zeta-Mn2N in Pbcn by DFT-r2SCAN => isochoric heat capacity (50 K) 9.6 J/(mol K), isochoric heat capacity (100 K) 30.6 J/(mol K), isochoric heat capacity (200 K) 53.4 J/(mol K), isochoric heat capacity (298 K) 63.0 J/(mol K), isochoric heat capacity (600 K) 71.4 J/(mol K), isochoric heat capacity (1000 K) 73.5 J/(mol K)